Calculated properties

Formula; Space group; measured; Method; Result
Hf2N2Te; P21/m; -; r²SCAN+rVV10; calculated band gap 1.38 eV
monoclinic AgCu2F8; P2_1/c; -; DFT-r2SCAN; "elastic constant (C44) 11.2 GPa; elastic constant (C55) 7.0 GPa; elastic constant (C66) 19.2 GPa; elastic constant (C15) -4.1 GPa; elastic constant (C25) 1.4 GPa; elastic constant (C35) 4.4 GPa"
1T-zirconium disulphide; -; density = 3.87 g/cm³ (C6 (CdI2 type), 298 K); r²SCAN+D4; "density 3.71 g/cm³; energy above competing phases -57 meV/atom"
orthorhombic C10H18N4O3; Cmcm; -; DFT-r2SCAN; r2SCAN gap without the coupling 2.72 eV